Calculated properties

Compound  Space group  Functional  Remark  Result
H2InZr2  #139  DFT (r2SCAN)  -  total magnetic moment 0.00 μB/formula unit
O11Sr4V4  #166  DFT (r2SCAN)  the magnetic order is undecided  total magnetic moment per formula unit 0.00 μB
Re2Be  I4/mmm  DFT (PBE)  -  total spin moment 0.00 μB/formula unit
Cu3O6Sc  #12  DFT (r2SCAN)  -  total spin moment per formula unit 0.00 μB
Cd2O7P2  #12  PBE0  -  total spin moment per formula unit 0.00 μB
FeLaO3  #74  DFT (r2SCAN)  other calculations of this phase find no net moment  total magnetic moment per formula unit 4.93 μB
B2CoV3  #25  DFT (r2SCAN)  -  total magnetic moment per formula unit 2.16 μB
CrPd8  #139  DFT (PBEsol)  other calculations of this phase find no net moment  magnetic moment 2.18 μB per formula unit
CoNa2S2  #72  DFT (PBE)  -  magnetic moment 0.00 μB per formula unit
HLaPdSi  #187  DFT (r2SCAN)  -  net magnetic moment 0.00 μB per formula unit
AgPdY3  #146  DFT (r2SCAN)  -  total moment μ_tot 0.26 μB per formula unit
LuTcB4  Pmma  DFT (r2SCAN)  -  magnetic moment 0.00 μB/formula unit
Co4NiRuCu2  P2/m  DFT (LDA)  another spin order may be lower  total magnetic moment per formula unit 5.89 μB
ZrAu2Zn  Fm-3m  DFT (r2SCAN)  -  magnetic moment 0.00 μB/formula unit
Ba8Cu12O27Y4  #12  DFT (r2SCAN)  -  magnetic moment 0.16 μB/formula unit
CrCu3  #221  vdW-DF-cx  not the ground state  total magnetic moment per formula unit 4.12 μB
As4CdFe2Na4Zn  #121  DFT (PBEsol)  not the ground state  total spin moment 6.38 μB/formula unit
I2O6Pb  #4  r2SCAN+rVV10  -  total magnetic moment per formula unit 0.00 μB
CoNi2  #15  DFT (PBEsol)  -  magnetic moment per formula unit 2.94 μB
Co2IrPt2  #85  BEEF-vdW  another spin order may be lower  magnetic moment per formula unit 4.58 μB
RaBeO2  Cmce  DFT (r2SCAN)  -  total magnetic moment 0.00 μB per formula unit
Br6CeLa  #174  r2SCAN+U  -  total magnetic moment 1.00 μB/formula unit
Ti5ReOs4  R-3m  DFT (r2SCAN)  -  magnetic moment per formula unit 0.00 μB
CaN2  #139  DFT (PBE)  -  net moment 0.00 μB/formula unit